a LaOCl(001)/Cu$_{3}$TaSe$_{4}$(100) junction was studied in r2SCAN+rVV10, where its shortest nearest-neighbor distance across the interface equals 2.35 Å.

a PtSi(101)/VS$_{4}$(11$\bar{1}$) junction was studied in r2SCAN+rVV10, where its shortest nearest-neighbor distance across the interface equals 2.33 Å and its interfacial dipole shift equals 0.69 eV.

Within r2SCAN+rVV10, Fd-3m C(110) on F-43m DyNiSb(110) is found to have a shortest nearest-neighbor distance across the interface of 2.09 Å.

Within r2SCAN+rVV10, a TiSi(210)/PbSe(100) junction is found to have a shortest nearest-neighbor distance across the interface of 2.40 Å.